Simulation summary

DFT-r2SCAN gives La2CoN2 (I4/mmm) a mass density of 7.03 g/cm3, a formation energy ΔEcp relative to the most competing phases of 57 meV/atom, a cohesive energy of 5.60 eV/atom and a total DOS at the Fermi energy of 0.34 per eV per atom.
DFT-r2SCAN gives the lanthanum scandium hafnium phosphide La2ScHfP4 (P2/m, #10) a plasma energy ħω_p of 3.86 eV, a √⟨v_F²⟩ of 7.58 ×10⁵ m/s, a ρλ of 25.2 ×10⁻¹⁶ Ω m², a lowest Drude plasma frequency of 3.77 eV, a maximum plasma frequency of 3.93 eV and a resistivity–mean free path product along the best axis of 24.5 ×10⁻¹⁶ Ω m².
r2SCAN+rVV10 gives NaUSb2S6 (R3) a shortest Sb–S distance of 2.56 Å, a shortest U–S distance of 2.63 Å and a shortest Na–S distance of 2.74 Å.
DFT-HSE06 predicts that Ti2Ta2GeSi (P4mm, #99) (remark: doubtful: it includes the strain energy of another functional's geometry) has a heat of formation of -0.6 eV/atom.
DFT-r2SCAN gives the Sc-Pd-Pt-Ag compound Sc4Pd2PtAg (R-3m, #166) a Sc 3d orbital occupancy per atom of 1.8, an occupied Sc 3d band centre relative to EF of -2.42 eV, a Pd 4d orbital occupancy per atom of 9.3, an occupied Pd 4d band centre relative to EF of -3.56 eV, a Pt 5d orbital occupancy per atom of 9.0 and an occupied Pt 5d band centre relative to EF of -3.99 eV.
PBEsol+DMFT at 600 K with a fixed double counting, paramagnetic predicts that the cobalt hafnium oxide Co2HfO6 (P-31m, #162) (double counting: fixed, bands: pbesol, kelvin: 600) has a calculated paramagnetic-phase band gap from dynamical mean-field theory of 0.0 eV, a DMFT mass enhancement of 2.38, a DMFT electronic specific heat coefficient per formula unit of 62.7 mJ/(mol K²), a largest screened local moment along one axis from paramagnetic DMFT of 0.77 μ_B and a largest DMFT instantaneous local moment m_inst along the spin quantisation axis of 1.51 μ_B.
DFT-r2SCAN predicts that LaNi2Al5 (Immm) has an interband imaginary permittivity ε″ at 3 eV of 15 and an interband imaginary permittivity ε″ at 5 eV of 9.4.
DFT-HSE06 gives cesium tellurate (Cs2TeO4) (Pnma, #62) a calculated smallest valence-to-conduction band separation at the same k-point of 4.98 eV.
DFT-r2SCAN gives the La-Rh-Au compound La2Rh3Au4 (Fmmm, #69) a plasma energy ħω_p of 3.04 eV, a √⟨v_F²⟩ of 3.52 ×10⁵ m/s, a ρλ of 21.8 ×10⁻¹⁶ Ω m², a lowest Drude plasma frequency of 2.80 eV, a maximum plasma frequency of 3.22 eV and a resistivity–mean free path product along the best axis of 20.5 ×10⁻¹⁶ Ω m².
HSE06 + spin-orbit coupling gives the Sr-In compound SrIn2 (P63/mmc, #194) a relaxation-time-normalized electrical conductivity of the undoped crystal parallel to the a axis at 300 K of 68 ×10¹⁸ per Ω m s, a relaxation-time-normalized electrical conductivity of the undoped crystal parallel to the a axis at 600 K of 71 ×10¹⁸ per Ω m s, a relaxation-time-normalized electrical conductivity of the undoped crystal parallel to the a axis at 900 K of 77 ×10¹⁸ per Ω m s, an intrinsic c-axis conductivity normalised by the relaxation time τ at 300 K of 27 ×10¹⁸ per Ω m s, an intrinsic c-axis conductivity normalised by the relaxation time τ at 600 K of 30 ×10¹⁸ per Ω m s and an intrinsic c-axis conductivity normalised by the relaxation time τ at 900 K of 34 ×10¹⁸ per Ω m s.
r2SCAN+rVV10 with HSE06 band edges gives Pmn21 AgCu2PS4 (010) on a P-3m1 HfS2 (0001) substrate a VBM of the film relative to the substrate of 0.81 eV and a CBM of the film relative to the substrate of 1.46 eV.
PET-OMat-S (machine-learned potential) gives the Nb-Au-Al compound NbAuAl2 (P4/mmm, #123) ((100) in-plane biaxial strain of +2%, no out-of-plane cell relaxation) a wavenumber of the lowest-lying optical phonon at the Brillouin zone centre (negative if imaginary) of 83.26 cm^-1.